ZnRh3 [I4/mmm] | optPBE-vdW | E_form: -0.2 eV per atom
hexagonal intermetallic Zr3Rh2CuAl3 [#189] | r2SCAN | E_form: -0.8 eV per atom